Computed values

formula & space group & case & theory & volume [Å³ per atom] \\
\hline
spinel nickel orthogermanate & - & under biaxial strain of -1% in the (001) plane & r²SCAN & 10 \\
Sr2CaRh4As3 & P-4m2 & - & r²SCAN & 20 \\
CdHg3O4 & Pm-3m & - & HSE & 14 \\
NdAlGe & I4_1md & - & r²SCAN & 22 \\